DFT results

formula, symmetry, theory, result
AsSe2, C2, "derived from AMSET without the carriers' screening of phonons (r2SCAN's bands fitted to HSE06's, with spin-orbit coupling), and from the phonons' Boltzmann equation (r2SCAN+rVV10)", peak figure of merit with electrons at 600 K for the lattice scaled from 300 K 1.101
CeAgSn, P63mc, r²SCAN, largest spin moment within a sphere 1.06 μB; best other order less best altermagnet -16 meV per magnetic atom
kesterite-type copper magnesium tin selenide, -, r²SCAN, mean phonon frequency 150 cm-1; Debye temperature of the mean phonon frequency 288 K; widest phonon gap 41 cm-1; zero point energy 27.9 meV/atom; isochoric specific heat at 298 K 0.323 J/(g K)
La2SnBr8, C2/m, r2SCAN+rVV10, electron effective mass 2.70 m_e